DFT results

Fr2 Ge1 H6 (R3m) by r2SCAN → heat of formation -0.1 eV atom⁻¹